When NbO$_4$Si in P2 is calculated with r²SCAN, the unit cell volume is 311.4 Å³ and the number of formula units Z is 3. We ran r²SCAN+rVV10 on TmNiGe3 in Cmmm and found that its unit cell volume is 345.0 Å³, its number of atoms in the cell is 20 and its volume per atom is 17.25 Å³. We ran r²SCAN+rVV10 on Al$_3$AuCs$_4$Fe$_3$H$_{18}$ in P$\bar{1}$ and found that its unit cell volume is 446.9 Å³ and its number of formula units Z is 1. We ran PET-OMat-S (machine-learned potential) on CoCu$_3$Ni$_4$ in Cmmm and found that its unit cell volume (16 atoms) is 178.0 Å³. We ran LDA on Ti$_2$V in P$\bar{3}$m1 and found that its unit cell volume is 43.96 Å³ and its number of atoms in the cell is 3. When Te₂BiAsCl₂ in Cm, no. 8 is calculated with PET-MAD-S 1.6+D3(BJ) (machine-learned potential), the unit cell volume is 727.4 Å³, the number of atoms in the cell is 24 and the volume per atom is 30.31 Å³. When As$_4$BePb$_2$Zn in I$\bar{4}$2m is calculated with r²SCAN, the unit cell volume (Z = 2) is 400.8 Å³. When Pd$_2$Pt$_3$ in C2/m is calculated with EAM (force field), the unit cell volume is 147.9 Å³ and the number of formula units Z is 2. We ran r²SCAN on BeHNi$_3$ in P4/mmm and found that its unit cell volume (Z = 1) is 40.25 Å³. When F$_{15}$OSn$_6$Ta in Cc is calculated with r²SCAN+rVV10, the unit cell volume is 1507 Å³ and the number of atoms in the cell is 92. We ran GFN1-xTB (tight binding) on GaN in P$\bar{6}$m2 and found that its unit cell volume (2 atoms) is 23.42 Å³. We ran r²SCAN on AuCuGe in P6$_3$/mmc and found that its unit cell volume (6 atoms) is 102.7 Å³. When Ba$_2$O$_6$SnTi in P4/mmm is calculated with PBEsol, the unit cell volume is 134.0 Å³, the number of formula units Z is 1 and the volume per atom is 13.40 Å³. We ran PBEsol on Al$_2$CuTi in P4/mmm and found that its unit cell volume is 57.13 Å³ and its number of atoms in the cell is 4. We ran r²SCAN on BaCuRhSb$_2$ in P4/nmm and found that its unit cell volume (Z = 2) is 235.5 Å³. We ran r²SCAN on GeP$_4$SiZn$_2$ in Pc and found that its unit cell volume is 310.3 Å³, its number of atoms in the cell is 16 and its volume per atom is 19.40 Å³.